Computed values

LiZrCuAu3 (R3m); GGA-PBEsol; volume of the conventional unit cell (hexagonal axes, 18 atoms) 310.6 Å³; volume per atom 17.26 Å³
HCdOBr (P63mc); MACE-MPA-0 (machine-learned potential); unit cell volume (Z = 2) 139.2 Å³
VRh2Cu (P4/mmm); r²SCAN; volume of the unit cell (4 atoms) 51.84 Å³
TaSbO5 (Amm2); GGA-PBEsol; unit cell volume 193.5 Å³; number of formula units Z 2
Ru4HfNbSi4 (P4/mmm); BLYP; conventional cell volume (Z = 1) 161.6 Å³
Li16Cu5Al11 (I-43m); r²SCAN; cell volume (128 atoms) 1839 Å³
In2CuGa3O6 (C2/m); HSE12s; volume of the unit cell 288.7 Å³; number of atoms in the cell 24; volume per atom 12.03 Å³
Fe2PtPd (P4/mmm); MACE-MPA-0 (machine-learned potential); unit cell volume (4 atoms) 56.26 Å³
Zn4GeS6 (Cc); GGA-PBEsol; volume of the unit cell (44 atoms) 868.9 Å³
PdFe (P4/mmm); PET-OMat-S (machine-learned potential); volume of the unit cell (6 atoms) 82.27 Å³
CrAs2 (P63/mmc); HSE; unit cell volume (Z = 2) 99.38 Å³
TiNi3 (P21/m); GGA-PBEsol; cell volume 181.1 Å³; number of atoms in the cell 16
AgMoF8 (P31c); r2SCAN+U; unit cell volume (20 atoms) 318.6 Å³; volume per atom 15.93 Å³
TaNbV2O10 (P21/c); r2SCAN+rVV10; unit cell volume (56 atoms) 886.5 Å³
C16H11OCl (P1); r2SCAN+rVV10; volume of the conventional unit cell (29 atoms) 284.8 Å³
MnAl4 (I4/m); GGA-PBEsol; cell volume 141.4 Å³; number of formula units Z 2
Mg2CrAsO6 (Cmcm); PBE+U; volume of the unit cell (40 atoms) 542.0 Å³
MgSn3 (Pm-3m); GGA-PBEsol; volume of the conventional unit cell (Z = 1) 100.0 Å³
NiCr4Te4 (P-43m); r²SCAN; unit cell volume (Z = 1) 198.0 Å³; volume per atom 22.00 Å³
ZrTiGe2Se2 (P4mm); revTPSS; unit cell volume (6 atoms) 107.5 Å³
Pb5Zr4TiO15 (Cm); HSE; volume of the unit cell (50 atoms) 715.5 Å³; volume per atom 14.31 Å³
CoTi (Pm-3m); EAM (force field); volume of the unit cell 28.36 Å³; number of atoms in the cell 2
Sc2TaVO8 (I-4); r²SCAN; unit cell volume 256.5 Å³; number of atoms in the cell 24; volume per atom 10.69 Å³
Hf5TiC2N4 (C2/m); r²SCAN; unit-cell volume 275.9 Å³; number of atoms in the cell 24